[r²SCAN] monoclinic BeP2 (beryllium diphosphide) (C2/c): conventional cell volume = 757.9 Å³, number of atoms in the cell = 48, volume per atom = 15.79 Å³
[GGA-PBEsol] orthorhombic AlB4Fe2Mn2 (Immm): conventional cell volume (Z = 2) = 153.2 Å³
[r²SCAN+rVV10] tetragonal AuBr3Cs (I4/mcm): conventional cell volume (20 atoms) = 658.8 Å³
[r²SCAN] trigonal Au8Mg (P-31m): conventional cell volume = 157.0 Å³, number of formula units Z = 1
[HISS] Sc2Se2Te (Immm): conventional cell volume = 270.0 Å³, number of formula units Z = 2
[GGA-PBE] Ba2ScBiO6 (P4/mmm): conventional cell volume = 154.8 Å³, number of atoms in the cell = 10, volume per atom = 15.48 Å³
[r²SCAN] cubic AgCu3Hf4Mg4Zn4 (P-43m): conventional cell volume = 266.4 Å³, number of formula units Z = 1
[GGA-PBEsol] monoclinic PbS3Se2Zn4 (C2/m): conventional cell volume (Z = 2) = 382.3 Å³
[SevenNet-0 (machine-learned potential)] Pd4LiAg2 (Immm): conventional cell volume = 222.4 Å³, number of formula units Z = 2
[r²SCAN] tetragonal GaInScZr (P4mm): conventional cell volume = 81.24 Å³, number of formula units Z = 1, volume per atom = 20.31 Å³
[PBE+D3(BJ)] tetragonal Br2CuLi (P-4m2): conventional cell volume = 87.54 Å³, number of atoms in the cell = 4
[HSE06+D3] low-temperature germanium(IV) sulfide (Fdd2): conventional cell volume (Z = 24) = 1765 Å³, volume per atom = 24.52 Å³